{"compound": "V6IrGe", "space_group": "Pm-3", "method": "r²SCAN", "absorption cross section per unit volume of a small sphere in water from 400 to 700 nm [μm²/μm³]": 10, "absorption cross section per unit volume of a small sphere in water from 700 to 1350 nm [μm²/μm³]": 2.6}
{"compound": "Mg2Pt6B", "space_group": "P4/mmm, #123", "system": "neutral oxygen interstitial (O_i), 36-atom cell", "method": "r²SCAN", "largest displacement of a host atom [angstrom]": 0.421}
{"compound": "ZrNbSb", "space_group": "Pnma, #62", "method": "r²SCAN", "DOS(EF) [per eV per atom]": 0.45}
{"compound": "C6H2Cl4InN2S4", "space_group": "Cmcm, #63", "method": "r2SCAN+rVV10", "EFG Vzz (S) [×10²¹ V/m²]": 19.9, "quadrupole asymmetry parameter for sulfur": 0.36, "unsigned quadrupole coupling constant (QCC) of S [MHz]": 33.3, "S NQR frequency ν_NQR (highest line) [MHz]": 17.0}
{"compound": "TiWC", "space_group": "P21/c, #14", "method": "r²SCAN", "DOS(EF) (with SOC) [per eV per atom]": 0.25, "E_coh with spin-orbit coupling [eV/atom]": 7.13}
{"compound": "In7AlP4As4", "space_group": "Pm, #6", "system": "neutral indium vacancy (V_In) (site 7 of 7), 32-atom cell, from the pure elements", "method": "r²SCAN", "defect formation energy [eV]": 4.12}
{"compound": "C6H8AuCl5N4", "space_group": "C2/c, #15", "method": "r2SCAN+rVV10", "elastic shear modulus [GPa]": 6.0, "Young's modulus of elasticity [GPa]": 16.3, "Poisson's ratio": 0.37, "theoretical density [g/cm3]": 2.61, "bulk modulus [GPa]": 16.6, "universal anisotropic index": 5.7}
{"compound": "VMoNi14", "space_group": "P4/mmm, #123", "method": "r²SCAN", "minimum Ni–Ni interatomic distance [angstrom]": 2.46, "distance between the nearest vanadium and nickel atoms [angstrom]": 2.48, "distance between the nearest molybdenum and nickel atoms [angstrom]": 2.49}
{"compound": "NaEuGdH6", "space_group": "P3", "method": "r2SCAN+U", "mean atomic spin moment of europium including its induced spin density [Bohr magnetons]": 6.99, "mean atomic spin moment of gadolinium including its induced spin density [Bohr magnetons]": 7}
{"compound": "wurtzite BeS", "space_group": "P63mc, #186", "system": "+1.5% biaxial strain in the (11-20) plane, other dimensions held", "method": "GGA-PBEsol", "calculated VBM–CBM gap [eV]": 3.46, "experiment": "unstrained BeS (F-43m): band gap = 5.5 eV"}
{"compound": "NaCl (100) (Fm-3m) on a MgAl2O4 (110) (Fd-3m) substrate, lattice match 2", "method": "r2SCAN+rVV10 with HSE06 band edges", "valence band offset ΔEv (positive if lower in MgAl2O4) [eV]": -0.250, "conduction band offset ΔEc (positive if lower in MgAl2O4) [eV]": -0.835}
{"compound": "SrAg2Zn2", "space_group": "I4/mmm", "method": "r²SCAN", "DOS(EF) [per eV per atom]": 0.45}
{"compound": "Y2Ir3PdGe4", "space_group": "P-4m2, #115", "method": "r²SCAN", "reflectance at 450 nm [%]": 40, "reflectance at 550 nm [%]": 50, "reflectance at 633 nm [%]": 56, "reflectance at 650 nm [%]": 58}
{"compound": "La4NS3Cl3", "space_group": "P63mc", "method": "r²SCAN", "single-crystal elastic constant C11 [GPa]": 91.7, "single-crystal elastic constant C12 [GPa]": 50.6, "single-crystal elastic constant C13 [GPa]": 35.6, "single-crystal elastic constant C33 [GPa]": 112, "single-crystal elastic constant C44 [GPa]": 18.1}
{"compound": "C2H4LiNaO5", "space_group": "P-1, #2", "method": "r2SCAN+rVV10", "elastic shear modulus [GPa]": 9.3, "Young's modulus of elasticity [GPa]": 24.8, "Poisson's ratio": 0.34, "theoretical density [g/cm3]": 1.76, "bulk modulus [GPa]": 23.4, "universal anisotropic index": 1.5}
{"compound": "Ho2Mo2C3", "space_group": "C2/m, #12", "method": "r²SCAN", "Ho 5d orbital occupancy per atom": 2.0, "Mo 4d orbital occupancy per atom": 5.0, "centroid of the occupied Mo 4d PDOS (EF = 0) [eV]": -3.11, "C 2p orbital occupancy per atom": 3.2, "centroid of the occupied C 2p PDOS (EF = 0) [eV]": -3.48}
{"compound": "RaPb2Se3", "space_group": "Immm, #71", "method": "r2SCAN+rVV10", "E_hull [meV per atom]": 33, "cohesive energy per atom [eV/atom]": 3.83, "theoretical density [g/cm3]": 7.50, "formation energy E_f calculated with spin–orbit coupling (SOC) [eV/atom]": -1.089}
{"compound": "SrRhAs2", "space_group": "Cmcm, #63", "method": "r²SCAN", "L*": 72, "CIELAB a*": 0.00, "b* (CIELAB color)": 3, "chroma (C*ab)": 3}
{"compound": "CuZrS3", "space_group": "P21/m, #11", "method": "r²SCAN", "unsigned quadrupole coupling constant (QCC) of Zr [MHz]": 18.0, "Zr NQR frequency ν_NQR (highest line) [MHz]": 5.30}
{"compound": "K3PbCd2F9", "space_group": "P-3m1, #164", "method": "r²SCAN", "distance between the nearest cadmium and fluorine atoms [angstrom]": 2.17, "distance between the nearest lead and fluorine atoms [angstrom]": 2.40, "distance between the nearest potassium and fluorine atoms [angstrom]": 2.79}
{"compound": "BaS2", "space_group": "C2/c, #15", "method": "r2SCAN+rVV10", "ΔE(VB1–VB2) [eV]": 0.10}
{"compound": "CdZn4S5", "space_group": "R3m, #160", "method": "PET-OMAD-S (machine-learned potential)", "B0 [GPa]": 71}
{"compound": "Mg2CdHgSe4", "space_group": "Cm, #8", "system": "(010) surface, 8.6 Å film", "method": "r²SCAN", "conduction band minimum below the vacuum level [eV]": 4.07}
{"compound": "MnRuSe2", "space_group": "P-4m2, #115", "system": "at 600 K", "method": "r2SCAN+rVV10", "heat-carrier mean free path (median) [nm]": 26, "median group velocity of heat-carrying phonons [km s⁻¹]": 2.1, "median phonon lifetime (heat-carrying modes) [ps]": 11}